First-principles data

r2SCAN+rVV10 predicts that Cs2LiScCl6 [Fm-3m] has a highest zone-centre vibrational wavenumber excluding the longitudinal-optical (LO) shift of 305 cm⁻¹, a frequency of the most intense Raman mode in the 120–400 cm⁻¹ range of 160 cm⁻¹, a scattering efficiency S of the strongest band at Raman shifts from 120 to 400 cm⁻¹ of 127.9 10⁻⁹ per cm and steradian, a Raman efficiency summed over all non-longitudinal modes between 120 and 400 cm⁻¹ of 217.3 10⁻⁹ per cm and steradian and an area of the most intense Raman band in the 120–400 cm⁻¹ range as a percentage of the full-spectrum area of 58 %.